Calculated properties

When SrMn4S5 (R-3m) is calculated with r2SCAN+rVV10, the volume of the unit cell (hexagonal axes) is 567.0 Å³ and the number of formula units Z is 3. We ran r²SCAN on FeCoPd$_{2}$P$_{2}$ (P-4m2) and found that its conventional cell volume (Z = 1) is 75.06 Å³.